{"formula": "MgSc2HfN4", "sg": "No. 10", "xc": "HSE06+SOC", "S (undoped, 600 K) [uV/K]": -300, "S (undoped, 900 K) [uV/K]": -220}
{"formula": "Ag2SnTe2Se", "sg": "No. 36", "xc": "r²SCAN+SOC", "remark": "The undoped crystal's own electrons and holes change the coefficient by 10 μV/K or more up to 10¹⁹ per cm³ at 300 K, up to 10²⁰ at 600 K and up to 10²⁰ at 900 K, and the second set's often at heavier doping and lower temperature too. Those values, of which some even have their sign reversed, hang on the gap, and on giving electrons and holes the same relaxation time. r2SCAN usually makes a gap too narrow. HSE06 gives these bands a gap of 0.37 eV", "Seebeck coefficient S_c of the undoped material at 300 K [uV/K]": -126, "Seebeck coefficient S_c of the undoped material at 600 K [uV/K]": -86, "Seebeck coefficient S_c of the undoped material at 900 K [uV/K]": -54}
{"formula": "BaAgF5", "sg": "No. 2", "xc": "r²SCAN+SOC", "remark": "The undoped crystal's own electrons and holes change the coefficient by 10 μV/K or more up to 10¹⁸ per cm³ at 900 K, and the second set's often at heavier doping and lower temperature too. Those values hang on the gap, and on giving electrons and holes the same relaxation time. r2SCAN usually makes a gap too narrow. HSE06 gives these bands a gap of 2.98 eV", "Seebeck coefficient along the maximum-conductivity direction at zero doping and T = 900 K [uV/K]": 740, "undoped Seebeck coefficient along the second-best conducting direction at 900 K [uV/K]": -7, "intrinsic thermopower along the third most conductive direction at 900 K [uV/K]": -139}
{"formula": "Cu2HgSiSe2S2", "sg": "No. 42", "xc": "r²SCAN+SOC", "remark": "The undoped crystal's own electrons and holes change the coefficient by 10 μV/K or more up to 10¹⁸ per cm³ at 600 K and up to 10¹⁹ at 900 K, and the second set's often at heavier doping and lower temperature too. Those values, of which some even have their sign reversed, hang on the gap, and on giving electrons and holes the same relaxation time. r2SCAN usually makes a gap too narrow. HSE06 gives these bands a gap of 1.30 eV", "intrinsic S_aa(300 K) [uV/K]": -708, "intrinsic S_aa(600 K) [uV/K]": -290, "intrinsic S_aa(900 K) [uV/K]": -216, "intrinsic Seebeck coefficient along the b axis at 300 K [uV/K]": -588, "intrinsic Seebeck coefficient along the b axis at 600 K [uV/K]": -327, "intrinsic Seebeck coefficient along the b axis at 900 K [uV/K]": -248}
{"formula": "Sb2AsS2", "sg": "No. 12", "xc": "HSE06+SOC", "S (undoped, 300 K) [uV/K]": -180, "S (undoped, 600 K) [uV/K]": -115, "S (undoped, 900 K) [uV/K]": -105}
{"formula": "Cd4TeSe2S", "sg": "No. 121", "xc": "HSE06+SOC", "S (undoped, 900 K) [uV/K]": -601}
{"formula": "Ag2SiTe2Se", "sg": "No. 36", "xc": "HSE06+SOC", "S (undoped, 600 K) [uV/K]": -572, "S (undoped, 900 K) [uV/K]": -288}
{"formula": "Ag2ZnGeSe4", "sg": "I-4", "xc": "r²SCAN+SOC", "remark": "The undoped crystal's own electrons and holes change the coefficient by 10 μV/K or more up to 10¹⁹ per cm³ at 900 K, and the second set's often at heavier doping and lower temperature too. Those values, of which some even have their sign reversed, hang on the gap, and on giving electrons and holes the same relaxation time. r2SCAN usually makes a gap too narrow. HSE06 gives these bands a gap of 1.23 eV", "S (undoped, 600 K) [uV/K]": -398, "S (undoped, 900 K) [uV/K]": -276}
{"formula": "CaZnAsF", "sg": "P4/nmm", "xc": "r²SCAN+SOC", "intrinsic S_aa(900 K) [uV/K]": -156, "Seebeck coefficient S_c of the undoped material at 900 K [uV/K]": -854}
{"formula": "SrZnHf2N4", "sg": "Cmcm", "xc": "r²SCAN+SOC", "remark": "The undoped crystal's own electrons and holes change the coefficient by 10 μV/K or more up to 10¹⁸ per cm³ at 900 K, and the second set's often at heavier doping and lower temperature too. Those values hang on the gap, and on giving electrons and holes the same relaxation time. r2SCAN usually makes a gap too narrow. HSE06 gives these bands a gap of 1.57 eV", "intrinsic S_aa(600 K) [uV/K]": -526, "intrinsic S_aa(900 K) [uV/K]": -411, "intrinsic Seebeck coefficient along the b axis at 600 K [uV/K]": -581, "intrinsic Seebeck coefficient along the b axis at 900 K [uV/K]": -446, "Seebeck coefficient S_c of the undoped material at 600 K [uV/K]": 198}
{"formula": "CuAlTe2", "sg": "No. 122", "xc": "r²SCAN+SOC", "S (undoped, 900 K) [uV/K]": -213}
{"formula": "ordered Ba0.5Ca0.5Te", "sg": "No. 166", "xc": "HSE06+SOC", "intrinsic S_aa(900 K) [uV/K]": -287, "Seebeck coefficient S_c of the undoped material at 900 K [uV/K]": -271}
{"formula": "MgCdTeSe", "sg": "I212121", "xc": "r²SCAN+SOC", "intrinsic S_aa(900 K) [uV/K]": -583, "intrinsic Seebeck coefficient along the b axis at 900 K [uV/K]": -574, "Seebeck coefficient S_c of the undoped material at 900 K [uV/K]": -731}
{"formula": "Ag2In2Te3Se", "sg": "No. 5", "xc": "HSE06+SOC", "Seebeck coefficient along the maximum-conductivity direction at zero doping and T = 600 K [uV/K]": -432, "Seebeck coefficient along the maximum-conductivity direction at zero doping and T = 900 K [uV/K]": -292, "undoped Seebeck coefficient along the second-best conducting direction at 600 K [uV/K]": -476, "undoped Seebeck coefficient along the second-best conducting direction at 900 K [uV/K]": -312, "intrinsic thermopower along the third most conductive direction at 600 K [uV/K]": -505, "intrinsic thermopower along the third most conductive direction at 900 K [uV/K]": -331}
{"formula": "ordered Mg0.25Cd0.75Te", "sg": "No. 215", "xc": "r²SCAN+SOC", "S (undoped, 900 K) [uV/K]": -509}
{"formula": "BaAsF", "sg": "No. 63", "xc": "r²SCAN+SOC", "remark": "The undoped crystal's own electrons and holes change the coefficient by 10 μV/K or more up to 10²⁰ per cm³ at 300 K, up to 10²¹ at 600 K and up to 10²¹ at 900 K, and the second set's often at heavier doping and lower temperature too. Those values, of which some even have their sign reversed, hang on the overlap, and on giving electrons and holes the same relaxation time. r2SCAN can close a real gap. HSE06 gives these bands no gap", "Seebeck coefficient S_c of the undoped material at 300 K [uV/K]": -2, "Seebeck coefficient S_c of the undoped material at 600 K [uV/K]": 1, "Seebeck coefficient S_c of the undoped material at 900 K [uV/K]": 2}
{"formula": "Fe(C4H4N8)(SCN)2·2H2O", "sg": "No. 2", "xc": "r²SCAN+SOC", "remark": "The undoped crystal's own electrons and holes change the coefficient by 10 μV/K or more up to 10¹⁹ per cm³ at 600 K and up to 10²⁰ at 900 K, and the second set's often at heavier doping and lower temperature too. Those values hang on the gap, and on giving electrons and holes the same relaxation time. r2SCAN usually makes a gap too narrow; The holes are so heavy that they may hop rather than move in bands, which the calculation assumes", "Seebeck coefficient along the maximum-conductivity direction at zero doping and T = 600 K [uV/K]": 286, "Seebeck coefficient along the maximum-conductivity direction at zero doping and T = 900 K [uV/K]": 135, "undoped Seebeck coefficient along the second-best conducting direction at 600 K [uV/K]": -279, "undoped Seebeck coefficient along the second-best conducting direction at 900 K [uV/K]": -120, "intrinsic thermopower along the third most conductive direction at 600 K [uV/K]": -330, "intrinsic thermopower along the third most conductive direction at 900 K [uV/K]": -185}
{"formula": "NaIn", "sg": "Fd-3m", "xc": "HSE06+SOC", "S (undoped, 300 K) [uV/K]": -14, "S (undoped, 600 K) [uV/K]": -26, "S (undoped, 900 K) [uV/K]": -34}
{"formula": "AgBiCr2O8", "sg": "No. 82", "xc": "r²SCAN+SOC", "remark": "The undoped crystal's own electrons and holes change the coefficient by 10 μV/K or more up to 10¹⁹ per cm³ at 900 K, and the second set's often at heavier doping and lower temperature too. Those values hang on the gap, and on giving electrons and holes the same relaxation time. r2SCAN usually makes a gap too narrow. HSE06 gives these bands a gap of 2.28 eV; The holes are so heavy that they may hop rather than move in bands, which the calculation assumes", "intrinsic S_aa(900 K) [uV/K]": -553, "Seebeck coefficient S_c of the undoped material at 900 K [uV/K]": -544}
{"formula": "Zn4Te3Se", "sg": "P-43m", "xc": "HSE06+SOC", "S (undoped, 900 K) [uV/K]": -515}
{"formula": "YMgGa", "sg": "No. 189", "xc": "r²SCAN+SOC", "remark": "The undoped crystal's own electrons and holes change the coefficient by 10 μV/K or more up to 10²⁰ per cm³ at 300 K, up to 10²¹ at 600 K and up to 10²¹ at 900 K, and the second set's often at heavier doping and lower temperature too. Those values, of which some even have their sign reversed, hang on the overlap, and on giving electrons and holes the same relaxation time. r2SCAN can close a real gap. HSE06 gives these bands no gap", "intrinsic S_aa(300 K) [uV/K]": 0, "intrinsic S_aa(600 K) [uV/K]": -17, "intrinsic S_aa(900 K) [uV/K]": -32, "Seebeck coefficient S_c of the undoped material at 300 K [uV/K]": -26, "Seebeck coefficient S_c of the undoped material at 600 K [uV/K]": -39, "Seebeck coefficient S_c of the undoped material at 900 K [uV/K]": -28}
{"formula": "Rb2Sn2O3", "sg": "No. 166", "xc": "r²SCAN+SOC", "intrinsic S_aa(600 K) [uV/K]": 281, "intrinsic S_aa(900 K) [uV/K]": 172, "Seebeck coefficient S_c of the undoped material at 600 K [uV/K]": 287, "Seebeck coefficient S_c of the undoped material at 900 K [uV/K]": 138}